Calculated properties

r2SCAN run on Hf2TiWAl3 (P6mm) finished: volume of the conventional unit cell (Z = 1) = 119.5 Å³, volume per atom = 17.07 Å³
WC run on fcc ruthenium metal finished: volume of the conventional unit cell = 53.80 Å³, number of atoms in the cell = 4
r2SCAN run on rhombohedral KC₉ (R3̄m, #166) finished: volume of the conventional unit cell (hexagonal axes) = 757.8 Å³, number of atoms in the cell = 60
rVV10 run on cubic Cu₂MnGa (Fm3̄m, #225) finished: volume of the conventional unit cell (16 atoms) = 213.1 Å³
r2SCANh run on trigonal Sr₅Nb₄O₁₅ (P3̄c1, #165) finished: volume of the conventional unit cell (Z = 2) = 635.0 Å³, volume per atom = 13.23 Å³
PET-OMat-S (machine-learned potential) run on PtS (Fm-3m) finished: volume of the conventional unit cell = 129.3 Å³, number of formula units Z = 4, volume per atom = 16.17 Å³
r2SCAN run on tetragonal Y₂ZrP₃ (I4/mmm, #139) finished: volume of the conventional unit cell = 254.5 Å³, number of formula units Z = 2
PET-MAD-S 1.6 (machine-learned potential) run on cubic Nb₆AlSn (Pm3̄, #200) finished: volume of the conventional unit cell (8 atoms) = 145.5 Å³, volume per atom = 18.19 Å³
SevenNet-l3i5+D3(BJ) (machine-learned potential) run on YGeNO2 (Imma) finished: volume of the conventional unit cell (Z = 4) = 218.9 Å³
PET-OMat-S (machine-learned potential) run on NiAs-type CrSb (P63/mmc) finished: volume of the conventional unit cell = 82.05 Å³, number of atoms in the cell = 4
r2SCAN run on Pm2Be2GeO7 (P-421m) finished: volume of the conventional unit cell (Z = 2) = 277.0 Å³, volume per atom = 11.54 Å³
SevenNet-0 (machine-learned potential) run on tetragonal ordered Ta₁.₅Nb₀.₅Cr (P4/mmm, #123) finished: volume of the conventional unit cell (6 atoms) = 97.12 Å³
r2SCAN run on tetragonal Li₂PbTa₂O₇ (I4/mmm, #139) finished: volume of the conventional unit cell = 285.2 Å³, number of atoms in the cell = 24
SevenNet-0 (machine-learned potential) run on hexagonal tungsten trisulphide (P6/mmm, #191) finished: volume of the conventional unit cell (12 atoms) = 326.7 Å³, volume per atom = 27.23 Å³
SCAN run on monoclinic InGa₂Al₃P₂N₄ (Cm, #8) finished: volume of the conventional unit cell (24 atoms) = 344.6 Å³, volume per atom = 14.36 Å³
WC run on SrAsH (R3m) finished: volume of the conventional unit cell (hexagonal axes) = 192.9 Å³, number of atoms in the cell = 9